First-principles data

* Ga₂ZnAg₅ (Pbam, #55): r2SCAN meta-GGA imaginary dielectric function ε_2 (interband only) at 3 eV 6.9, imaginary dielectric function ε_2 (interband only) at 5 eV 3.9
* RbSn(SO4)2 (P-3): r2SCAN meta-GGA average spin moment m_s per Sn site including the moments it induces 1 μB
* Ti6Sn2N (P-3m1): r2SCAN meta-GGA volume per atom 16 Å3/atom
* YPdZn (P-62m): r2SCAN meta-GGA Drude plasma frequency 3.75 eV, root-mean-square Fermi velocity 3.71 ×10⁵ m/s, electrical resistivity times electron MFP 14.7 ×10⁻¹⁶ Ω m², smallest principal plasma frequency 3.11 eV, largest principal plasma frequency 4.77 eV, product of resistivity and electron mean free path along the most favourable axis 9.02 ×10⁻¹⁶ Ω m²
* gallium arsenide/Al₀.₇₅Ga₀.₂₅As₀.₇₅P₀.₂₅ heterojunction on a (001) GaAs substrate: HSE06 + SOC conduction band offset of Al₀.₇₅Ga₀.₂₅As₀.₇₅P₀.₂₅ with respect to GaAs 0.096 eV, valence band offset of GaAs with respect to Al₀.₇₅Ga₀.₂₅As₀.₇₅P₀.₂₅ 0.519 eV, calculated E_g(GaAs) 1.304 eV, calculated E_g(Al₀.₇₅Ga₀.₂₅As₀.₇₅P₀.₂₅) 1.919 eV
* InAs₀.₇₅P₀.₂₅/In₀.₈₁₂₅Al₀.₀₆₂₅Ga₀.₁₂₅As heterojunction on a (001) InAs₀.₆₂₅P₀.₃₇₅ substrate: HSE06 + SOC conduction band offset of In₀.₈₁₂₅Al₀.₀₆₂₅Ga₀.₁₂₅As with respect to InAs₀.₇₅P₀.₂₅ -0.0268 eV, valence band offset of InAs₀.₇₅P₀.₂₅ with respect to In₀.₈₁₂₅Al₀.₀₆₂₅Ga₀.₁₂₅As -0.0366 eV, calculated E_g(InAs₀.₇₅P₀.₂₅) 0.547 eV, calculated E_g(In₀.₈₁₂₅Al₀.₀₆₂₅Ga₀.₁₂₅As) 0.484 eV
* Al₂Ag₃La₃ (P2₁/m, #11): r2SCAN meta-GGA (remark: the magnetic order is undecided) maximum local magnetic moment 0.15 μB, magnetic polarization J 0.02 T, abs((N_↑ − N_↓)/(N_↑ + N_↓)) at E_F 2 %, energy of the lowest non-ferromagnetic order relative to the ferromagnetic state 0.0 meV per magnetic atom
* BeNaAsO₄ (I-4, #82): r2SCAN meta-GGA elastic tensor component C16 -5.9 GPa
* Ta₂CuO₆ (P-1, #2): r2SCAN+U volume per atom 12 Å3/atom
* In₅Ti₂ (P4/mbm, #127): r2SCAN meta-GGA elastic tensor component C11 141 GPa, elastic tensor component C12 51.0 GPa, elastic tensor component C13 41.5 GPa, elastic tensor component C33 170 GPa, elastic tensor component C44 49.2 GPa, elastic tensor component C66 45.8 GPa
* Be₂TeS (I-42d, #122): r2SCAN meta-GGA rms thermal displacement of Be atoms parallel to c at 298 K 0.092 Å, root-mean-square displacement of beryllium perpendicular to the c axis at 298 K 0.092 Å, rms thermal displacement of Te atoms parallel to c at 298 K 0.076 Å, root-mean-square displacement of tellurium perpendicular to the c axis at 298 K 0.075 Å, rms thermal displacement of S atoms parallel to c at 298 K 0.077 Å, root-mean-square displacement of sulfur perpendicular to the c axis at 298 K 0.076 Å
* half-Heusler PdHoSb: r2SCAN meta-GGA DOS effective mass m_d* of the conduction band 2.4 m₀, conduction-band effective DOS at room temperature 9.4e+19 cm^-3, ΔE to next CB 1.89 eV, hole mass 0.21 m₀, valence-band density-of-states effective mass 0.62 m₀, hole effective density of states (Nv) at room temperature 1.2e+19 cm^-3